| Formula | Symmetry | Functional | Average Bader charge of Cs [e] | Average Bader charge of Cd [e] | Average Bader charge of Hf [e] | Average Bader charge of S [e] |
|---|---|---|---|---|---|---|
| Cs2CdHfS4 | Fddd | r2SCAN+rVV10 | 0.83 | 0.80 | 2.04 | -1.13 |